{"compound": "a-Se50.4Ge24Sb20Te5.6", "method": "r²SCAN+D3", "remark": "a learned potential made the glass", "formation energy [eV/atom]": -0.141}
{"compound": "a-Si0.67Sr0.16Ta0.1Ti0.07OxNy (N/(N+O) = 0.23)", "method": "r2SCAN", "remark": "a learned potential made the glass", "formation energy [eV/atom]": -2.531}
{"compound": "a-Se83Ge17", "method": "r²SCAN+D3", "remark": "a learned potential made the glass", "formation energy [eV/atom]": -0.060}
{"compound": "a-Te58Ge36Sb6", "method": "r²SCAN+D3", "remark": "a learned potential made the glass", "formation energy [eV/atom]": 0.038}
{"compound": "amorphous Ta2O5/Al2O3-doped SiO2 (14.7 mol% Ta2O5 and 2.9 mol% Al2O3)", "method": "r2SCAN", "remark": "a learned potential made the glass", "formation energy [eV/atom]": -2.923}
{"compound": "a-Se35.8Ge23Sb22Te19.2", "method": "r²SCAN+D3", "remark": "a learned potential made the glass", "formation energy [eV/atom]": -0.089}
{"compound": "non-crystalline Si–Ti–O (31.7 at.% Si, 1.7 at.% Ti and 66.7 at.% O)", "method": "r2SCAN", "remark": "a learned potential made the glass", "formation energy [eV/atom]": -2.934}
{"compound": "a-Al2O3-SiO2-Sc2O3 (33.3 mol% Al2O3 and 18.2 mol% Sc2O3, balance SiO2)", "method": "r2SCAN", "remark": "a learned potential made the glass", "formation energy [eV/atom]": -3.174}
{"compound": "a-Te70.5Se12.4Ge9Sb8", "method": "r²SCAN+D3", "remark": "a learned potential made the glass", "formation energy [eV/atom]": 0.034}
{"compound": "amorphous Ta2O5-doped SiO2 (22.7 mol% Ta2O5)", "method": "r2SCAN", "remark": "a learned potential made the glass", "formation energy [eV/atom]": -2.920}
{"compound": "a-Al2O3-SiO2-Ta2O5-TiO2 (35.1 mol% Al2O3, 14.2 mol% Ta2O5 and 7.5 mol% TiO2, balance SiO2)", "method": "r2SCAN", "remark": "a learned potential made the glass", "formation energy [eV/atom]": -3.016}